Calculated properties

- chalcopyrite AgAlSe2 (I-42d, no. 122): PET-MAD-S 1.6 (machine-learned potential) E_f -0.7 eV/atom
- Ti2Co2Ir2GaAl (P-4m2): DFT-r2SCAN calculated band-gap energy 0.0 eV
- Y3RhCu2 (P4/mmm, no. 123): DFT-r2SCAN optical reflectivity R at 450 nm 37 %, optical reflectivity R at 550 nm 41 %, optical reflectivity R at 633 nm 48 %, optical reflectivity R at 650 nm 50 %
- Ag2GaBS4 (I-4, no. 82): DFT-r2SCAN electronic dielectric permittivity εel (r2SCAN meta-GGA) 6.67
- Ba2MnPuO6 (Fm-3m, no. 225): r²SCAN+U 5f-projected electron count per Pu site in the occupied bands 4.8, centroid of the occupied Pu 5f PDOS (E_VBM = 0) -1.66 eV, 2p-projected electron count per O site in the occupied bands 5.0, centroid of the occupied O 2p PDOS (E_VBM = 0) -2.80 eV
- SrAlB3O7 (Cmme, no. 67): DFT-r2SCAN bandgap pressure coefficient αP 13.0 meV/GPa, calculated change in band gap per unit volumetric strain -2.55 eV, calculated V(∂Eg^dir/∂V) -2.55 eV, bulk modulus under hydrostatic loading 197 GPa
- ScHfFe2 (Fm-3m, no. 225): DFT-r2SCAN absolute value of the spin moment μS at the Fe site (SOC included) 2.00 μB
- TlAgPuCl5 (C2/c, no. 15): r²SCAN+rVV10 magnetic polarization J 0.25 T
- rhombohedral Ga2O3(0001) deposited on Ca3VN3(010): r²SCAN+rVV10 with HSE06 band edges valence band step from Ca3VN3 to Ga2O3 -3.29 eV, conduction band step from Ca3VN3 to Ga2O3 -0.56 eV
- SrGaTaO5 (C2/c), at 300 K: DFT-r2SCAN lattice thermal conductivity κL of an individual 100 nm crystallite along the a axis 3.2 W/(m·K), lattice thermal conductivity κL of an individual 100 nm crystallite along the b axis 2.3 W/(m·K), lattice thermal conductivity along the c axis within a single 100 nm grain 3.2 W/(m·K)
- Rb2GeClIBr2 (Immm, no. 71): PET-MAD-S 1.6 (machine-learned potential) E_f -1.5 eV/atom
- MnAl (Pm-3m, no. 221): DFT (LDA) net spin moment 0.9 μ_B/atom
- BiPd6O8 (Fm-3m, no. 225): DFT-r2SCAN ħω_p (intraband, unscreened) 1.21 eV, interband transition threshold 1.19 eV, solar absorptance at zero transmittance 69 %, T_vis of a 10 nm film 49 %, average interband ε₂ between 800 and 2500 nm 1.7
- MgAgAl (Imma, no. 74): DFT-HSE06 DOS near EF (about ±0.4 eV) 0.226 states/eV per atom, maximum zone-centre vibrational frequency of the computational cell 397.4 1/cm
- VInSn4 (P4/mcc, no. 124): DFT-r2SCAN V–Sn nearest-neighbor distance 2.83 angstrom, In–In nearest-neighbor distance 2.92 angstrom
- Mn2Al (Fmmm, no. 69): PET-OMat-S (machine-learned potential) cell volume per atom 11 Å³ per atom